Computed values

rhombohedral bismuth(III) selenide, antisite Se on the Bi sublattice, in the growth that favours it most by r2SCAN+rVV10 with HSE06 band edges (remark: further charges may be stable) → ΔEf(q = +1) with the Fermi energy at the VBM 0.54 eV, ΔEf(q = 0) with the Fermi energy at the VBM 0.97 eV, ΔEf(q = -1) with the Fermi energy at the VBM 1.35 eV
molybdenum sulfide selenide (MoSeS) (P-3m1, #164), antisite Se on the S sublattice, in the growth that favours it most by r2SCAN+rVV10 with HSE06 band edges → ΔEf(q = 0) with the Fermi energy at the VBM -0.05 eV
double perovskite strontium magnesium molybdate (I4/m, #87), substitutional Mn on the Mg site, in the growth that favours it most by r2SCAN with HSE06 band edges → ΔEf(q = +5) with the Fermi energy at the VBM -8.18 eV, ΔEf(q = +4) with the Fermi energy at the VBM -7.60 eV, ΔEf(q = +3) with the Fermi energy at the VBM -6.79 eV, ΔEf(q = +2) with the Fermi energy at the VBM -5.93 eV, ΔEf(q = +1) with the Fermi energy at the VBM -3.02 eV, ΔEf(q = 0) with the Fermi energy at the VBM -0.03 eV
Ca2 H1 Na1 O9 Si3 (P-1, #2), interstitial O, in the growth that favours it most by r2SCAN with HSE06 band edges → ΔEf(q = +2) with the Fermi energy at the VBM 1.23 eV, ΔEf(q = +1) with the Fermi energy at the VBM 1.42 eV, ΔEf(q = 0) with the Fermi energy at the VBM 2.51 eV, ΔEf(q = -1) with the Fermi energy at the VBM 6.15 eV, ΔEf(q = -2) with the Fermi energy at the VBM 9.23 eV
tetragonal lithium metaborate, substitutional Ge on the B site, in the growth that favours it most by r2SCAN with HSE06 band edges (remark: further charges may be stable) → ΔEf(q = +1) with the Fermi energy at the VBM -2.06 eV, ΔEf(q = 0) with the Fermi energy at the VBM 3.95 eV, ΔEf(q = -1) with the Fermi energy at the VBM 9.83 eV, ΔEf(q = -2) with the Fermi energy at the VBM 18.38 eV, ΔEf(q = -3) with the Fermi energy at the VBM 27.23 eV
barium zirconium oxide (Ba2Zr7O16) (R-3, #148), Ba monovacancy, in the growth that favours it most by r2SCAN with HSE06 band edges → ΔEf(q = +3) with the Fermi energy at the VBM -0.11 eV, ΔEf(q = +1) with the Fermi energy at the VBM 1.37 eV, ΔEf(q = 0) with the Fermi energy at the VBM 2.75 eV, ΔEf(q = -2) with the Fermi energy at the VBM 5.54 eV
sulvanite-type copper tantalum telluride, substitutional W on the Ta site, in the growth that favours it most by r2SCAN+rVV10 with HSE06 band edges → ΔEf(q = +1) with the Fermi energy at the VBM -0.43 eV, ΔEf(q = -1) with the Fermi energy at the VBM 2.23 eV
calcium yttrium sulfide (CaY2S4) (Pnma, #62), substitutional Mg on the Y site, site 4c at 0.39 0.25 0.92, in the growth that favours it most by r2SCAN with HSE06 band edges (remark: further charges may be stable) → ΔEf(q = +1) with the Fermi energy at the VBM 1.54 eV, ΔEf(q = 0) with the Fermi energy at the VBM 1.46 eV, ΔEf(q = -1) with the Fermi energy at the VBM 1.79 eV
luzonite-type Ga3AlAs4, substitutional Mg on the Ga site, in the growth that favours it most by r2SCAN with HSE06 band edges → ΔEf(q = 0) with the Fermi energy at the VBM 1.12 eV, ΔEf(q = -1) with the Fermi energy at the VBM 1.16 eV
mercury cadmium sulfide (HgCd3S4) (P-43m, #215), antisite Cd on the Hg sublattice, in the growth that favours it most by r2SCAN+rVV10 with HSE06 band edges → ΔEf(q = +2) with the Fermi energy at the VBM 0.88 eV, ΔEf(q = 0) with the Fermi energy at the VBM -0.09 eV
silver zinc gallium sulfide (AgZn3GaS5) (P1, #1), antisite Ga on the Zn sublattice, site 1a at 0.5 0.34 1.0, in the growth that favours it most by r2SCAN with HSE06 band edges (remark: further charges may be stable) → ΔEf(q = +1) with the Fermi energy at the VBM -1.29 eV, ΔEf(q = -1) with the Fermi energy at the VBM 4.30 eV
ZnWO4 (P2/c), O vacancy, site 4g at 0.28 0.39 0.06, in the growth that favours it most by r2SCAN with HSE06 band edges (remark: further charges may be stable) → ΔEf(q = +2) with the Fermi energy at the VBM -4.43 eV, ΔEf(q = +1) with the Fermi energy at the VBM -1.26 eV, ΔEf(q = 0) with the Fermi energy at the VBM 2.15 eV, ΔEf(q = -1) with the Fermi energy at the VBM 6.23 eV, ΔEf(q = -2) with the Fermi energy at the VBM 10.33 eV
monazite-type bismuth(III) phosphate (P21/c, #14), substitutional Fe on the Bi site, in the growth that favours it most by r2SCAN with HSE06 band edges → ΔEf(q = -1) with the Fermi energy at the VBM 4.26 eV, ΔEf(q = -2) with the Fermi energy at the VBM 9.35 eV
cubic BZO, substitutional Cl on the O site, in the growth that favours it most by r2SCAN with HSE06 band edges (remark: further charges may be stable) → ΔEf(q = 0) with the Fermi energy at the VBM 3.29 eV
Zn(NH3)CO3 (Pna21), Li on Zn's site, in equilibrium with the phases into which the crystal would decompose by r2SCAN+rVV10 with HSE06 band edges (remark: further charges may be stable) → ΔEf(q = 0) with the Fermi energy at the VBM 1.94 eV, ΔEf(q = -1) with the Fermi energy at the VBM 4.09 eV
rhombohedral gallium trifluoride, substitutional Al on the Ga site, in the growth that favours it most by r2SCAN with HSE06 band edges → ΔEf(q = 0) with the Fermi energy at the VBM -0.07 eV